Simulation summary

When fcc Cu is calculated with r²SCAN+rVV10, the longitudinal sound speed cl is 5.20 km/s, the transverse speed of sound is 2.54 km/s and the Debye temperature TD is 371 K. When it is measured, the longitudinal speed of sound is 4759 m/s (annealed), the transverse speed of sound is 2320 m/s (A1 (fcc)) and the Debye temperature is 310 K (fcc, 298 K).

We ran r²SCAN+rVV10 on amorphous B56Si44 oxide (remark: a learned potential made the glass) and found that its speed of sound (longitudinal) is 4.78 km/s and its vT is 2.79 km/s.

We ran DFT-r2SCAN on C15b Ni5Zr and found that its longitudinal sound speed cl is 6.15 km/s, its transverse speed of sound is 3.37 km/s and its Debye temperature TD is 486 K. As measured, it has a Debye temperature of 485 K (AuBe5 type).

When glassy Si0.82B0.18O0.244N1.111 is calculated with r²SCAN+rVV10 (remark: a learned potential made the glass), the speed of sound (longitudinal) is 9.76 km/s and the vT is 5.62 km/s.